{"compound": "BaScGeH", "space_group": "P-6m2", "method": "PBEsol", "formation energy from the elements [eV per atom]": -0.60}
{"compound": "GaAs grown at 900 °C (anion share 0.5) with Be at a doping level of 10^18.85 cm⁻³", "method": "VASP (PBEsol with hybrid band edges)", "decimal logarithm of the hole number density per cubic centimetre": 18.85, "log10 of the compensating charge density in cm⁻³": 15.48, "common logarithm of the solubility per cubic centimeter": 20.20, "dopant supersaturation [eV]": -0.622}
{"compound": "β-selenious anhydride", "method": "r2SCAN+rVV10", "energy relative to the most stable decomposition products [meV atom⁻¹]": -194}
{"compound": "monoclinic CrB2O4F2", "space_group": "No. 8", "method": "r2SCAN+rVV10", "remark": "the magnetic order is undecided", "maximum on-site magnetic moment [μB]": 1.49, "volume magnetization μ_0M [T]": 0.00, "energy change from FM to the most stable non-FM ordering [meV per magnetic atom]": 0.0}